DFT results

formula & symmetry & system & functional & remark & result \\
\hline
CrHo3B7 & Cmcm & - & r²SCAN & - & interband ε2 (3 eV) 12; interband ε2 (5 eV) 8.0 \\
Mn3CuBr8 & C2/m & - & r²SCAN+U+rVV10 & the magnetic order is undecided & magnetic moment 0.33 μB/atom \\
La4CoPt & C2/c & - & r²SCAN & - & volume 29.7 Å³/atom \\
UYTl2Se4 & P2/m & - & r²SCAN+rVV10 & - & nearest neighbours (Y–Se) 2.88 Å; nearest neighbours (U–Se) 2.93 Å; nearest neighbours (Tl–Se) 3.28 Å \\
CoBiF5 & C2/c & - & r²SCAN+U & - & sizes of spin moments (with spin-orbit coupling, Co) 2.61 μB \\
α-Al2O3 & R-3c & N on O's site next to a vacancy of Al & HSE & N_O–v_Al(-4) may not be converged; N_O–v_Al can rearrange into a lower defect & transition level above valence band (-3/-4) 4.34 eV; transition level below conduction band (-3/-4) 3.77 eV \\
Au2Pd3Ba & P6/mmm & - & r²SCAN & - & interband ε2 (3 eV) 11; interband ε2 (5 eV) 5.3 \\
MnCrTiP3O12 & R3c & evaluated at temperature T = 600 K & r²SCAN+U & - & lattice thermal conductivity 2.0 W/(m K); isotopically pure lattice thermal conductivity 2.0 W/(m K); lattice thermal conductivity in 100 nm grains 1.8 W/(m K); lattice thermal diffusivity 0.69 mm²/s; isochoric heat capacity 2.92 MJ/(m³ K); heat capacity weighted anharmonic linewidth percent of frequency 6.3 \\
C9H8N12O8 & P-1 & - & r²SCAN+rVV10 & - & electrons per atom (filled shells, N 2p) 3.0; band centre from the valence band top (filled shells, N 2p) -5.33 eV \\
Cu2ZnSi0.75Ge0.25Te4 & I-42m & statistically disordered mixed crystal & r²SCAN+rVV10 & - & mean nearest neighbour distances (Si–Te) 2.55 Å; mean nearest neighbour distances (Ge–Te) 2.63 Å \\
SnCdPAs & R3m & - & r²SCAN & - & lattice constant a 4.255 Å; lattice constant c 20.79 Å; density 5.151 g/cm³; mean distance to the nearest neighbour 2.534 Å \\
YbCo3 & R-3m & - & r²SCAN & - & states at the Fermi level per eV per atom of its element (Yb 5d) 0.30; states at the Fermi level per eV per atom of its element (Yb 4f) 1.39; states at the Fermi level per eV per atom of its element (Co 3d) 0.68 \\